Simulation summary

SrAgSF in P4/nmm by GW (G0W0 from r2SCAN) => calculated minimum direct band gap 2.65 eV, Z_VBM 0.77, spectral weight of the quasiparticle peak at the CBM 0.81, calculated fundamental gap including spin–orbit effects 2.64 eV, calculated smallest same-k valence-to-conduction gap with SOC 2.64 eV